First-principles data

Within r²SCAN, Nb2NiGe (P21/m) is found to have a product of resistivity and electron mean free path along the least favourable axis of 20.6 ×10⁻¹⁶ Ω m² and a transport spin polarisation of 14 %.
O7 V2 Zn2 (P-1, triclinic) was studied in HSE06, where its calculated smallest valence-to-conduction band separation at the same k-point equals 4.17 eV.
BaMnN3 (Cmcm) was studied in r²SCAN, where its modulus of the manganese nuclear quadrupole coupling e²Qq/h equals 26.7 MHz and its highest-frequency Mn NQR line equals 8.01 MHz.
Al1 Cs3 F6 (I4/mmm, tetragonal) was studied in SevenNet-l3i5+D3(BJ) (machine-learned potential), where its frequency of the lowest Γ-point optical mode (negative values denote imaginary frequencies) equals -106.6 1/cm.
Ba2 F6 Ni1 (Cmce, orthorhombic) was studied in r2SCAN+U, where its Curie temp. equals 1.7 K, its magnetic ordering temperature in the mean-field approximation equals 4.1 K, its Weiss constant θ equals 4.1 K and its magnon bandwidth equals 2.2 meV.
Ba1 Ca2 Rh1 Sr1 (P4/mmm, tetragonal) was studied in r²SCAN, where its product of resistivity and electron mean free path along the least favourable axis equals 35.6 ×10⁻¹⁶ Ω m² and its transport spin polarisation equals -36 %.
Al1 Ir2 O12 Sr6 (C2/m, monoclinic) was studied in r²SCAN, where its K/μ equals 1.86, its longitudinal wave velocity equals 6.03 km s⁻¹, its transverse wave speed cT equals 3.38 km s⁻¹, its average sound velocity equals 3.76 km s⁻¹, its Debye temperature θD equals 471 K and its lower limit of lattice thermal conductivity equals 1.3 W m-1 K-1.
Gd1 K1 Se2 (R-3m, rhombohedral) was studied in r2SCAN+rVV10, where its ab-plane effective electron mass equals 0.68 mₑ and its me* along c equals 0.80 mₑ.
Ag1 Ga1 Te3 Zn1 (C222_1, orthorhombic) (temperature: 300) was studied in Boltzmann equation in the hybrid HSE06, where its orientation-averaged phonon thermal conductivity at 300 K calculated with the HSE06 hybrid functional equals 3.2 W m-1 K-1, its min. principal κL (300 K, BTE, HSE06) equals 2.91 W m-1 K-1, its κph anisotropy ratio (max/min, 300 K, HSE06-BTE) equals 1.19, its mean frequency-normalised phonon linewidth at 300 K from HSE06 Boltzmann transport equals 1.76 % and its wave-like tunneling fraction of κL at 300 K from the Boltzmann transport equation with HSE06 equals 3.45 %.
the orthorhombic Bi2Se3(100) surface (outermost layer Se, subsurface Bi, from the bulk band edges) was studied in r2SCAN+rVV10, where its E_vac − E_CBM equals 4.2 eV.
Rh6Sn5B2 (P-62m) was studied in r²SCAN, where its electronic density of states N(EF) with SO coupling equals 0.25 per eV per atom.
Zr3Te (P4/mmm) was studied in r²SCAN, where its EFG Vzz (Te) equals 12.3 ×10²¹ V/m² and its asymmetry parameter η of the Te EFG tensor equals 0.00.
Ba1 Pb1 Te2 (R3m, rhombohedral) was studied in GGA-PBEsol, where its frequency of the lowest Γ-point optical mode (negative values denote imaginary frequencies) equals 48.49 1/cm, its direction-averaged lattice contribution to the thermal conductivity at 300 K equals 1.232 W m-1 K-1, its lattice contribution to the thermal conductivity normal to the c axis at 300 K equals 1.152 W m-1 K-1, its lattice thermal conductivity κL along c at 300 K equals 1.394 W m-1 K-1 and its isotopically pure lattice thermal conductivity κ_pure at 300 K, averaged over x, y and z equals 1.236 W m-1 K-1.
Interstitial Pd (Pd_i) in O3 Pd1 Se1 (C2/m, monoclinic) was studied in r2SCAN+rVV10 with HSE06 band edges, where its (2+/+) charge transition level above the VBM equals 0.01 eV, its (2+/+) charge transition level below the CBM equals 2.19 eV, its (+/0) charge transition level above the VBM equals 1.06 eV and its (+/0) charge transition level below the CBM equals 1.13 eV.
Co1 Nb3 (Pm-3n, cubic) was studied in r²SCAN (remark: doubtful: a missing or small moment may come from starting with too little spin, or none), where its density of states within about 0.2 eV of the Fermi energy equals 0.750 states/eV per atom.
Within r²SCAN, PdSe (R3m) is found to have an EFG Vzz (Se) of 2.39 ×10²¹ V/m² and an asymmetry parameter η of the Se EFG tensor of 0.02.
Au2 Ca1 In4 (Cmmm, orthorhombic) was studied in r²SCAN, where its unscreened free-carrier plasma energy ħω_p equals 6.06 eV, its minimum Drude plasma frequency over polarization directions equals 4.15 eV, its lowest plasmon excitation energy equals 10.95 eV, its plasmonic figure of merit −ε′/ε″ at 633 nm equals 0.99, its solar absorptance at zero transmittance equals 22 % and its visible light transmission (VLT) through a 10 nm film equals 16 %.
Rh5 Ti3 (Cmmm, orthorhombic) was studied in r²SCAN, where its unscreened free-carrier plasma energy ħω_p equals 3.61 eV, its minimum Drude plasma frequency over polarization directions equals 3.35 eV, its lowest plasmon excitation energy equals 10.02 eV, its solar absorptance at zero transmittance equals 40 %, its visible light transmission (VLT) through a 10 nm film equals 14 % and its spectral width of the indefinite-permittivity range equals 0.00 eV.
Within r2SCAN+rVV10, I41md NbAs(103) on I-42d ZnCN2(110) is found to have a shortest distance across the interface of 2.23 Å and an interface dipole potential step ΔV of -0.46 eV.
ZnPdF6 (R-3) was studied in r²SCAN, where its mass per unit volume equals 4.91 g/cc, its decomposition energy ΔEd (compound minus competing phases) equals -78 meV/atom and its atomization energy per atom equals 3.23 eV/atom. Experimentally, it has a density of 4.9 g/cm³ (LiSbF6 type, X-ray).
Within r²SCAN, Am3 Ga1 O6 (Cmc2_1, orthorhombic) is found to have an onset of opposite-spin states below the top of the valence band of 2.83 eV and an onset of opposite-spin states above the bottom of the conduction band of 1.27 eV.
Within HSE06, K3Ta3O6(BO3)2 (P-62m) is found to have a calculated smallest valence-to-conduction band separation at the same k-point of 4.39 eV, a calculated E_gap with SO coupling of 4.21 eV and a calculated smallest same-k valence-to-conduction gap with SOC of 4.37 eV. When it is measured, the band gap is 4.1 eV (powder, solid-state synthesis, later study) and the band gap is 4.0 eV (powder, polymerisable complex gel synthesis).
Electron carriers in K2NiF4-type Rb2CdCl4 was studied in r2SCAN with spin–orbit coupling, where its S at carrier concentration 1e+18 cm⁻³ and T = 600 K equals -514 μV K⁻¹, its S at carrier concentration 1e+19 cm⁻³ and T = 600 K equals -318 μV K⁻¹ and its S at carrier concentration 1e+20 cm⁻³ and T = 600 K equals -146 μV K⁻¹.
Pa-3 PdSb2(100) on P-3m1 La2O3(0001) was studied in r2SCAN+rVV10 (remark: this method failed a lab check: work of separation), where its ideal work of separation equals 0.51 J/m^2.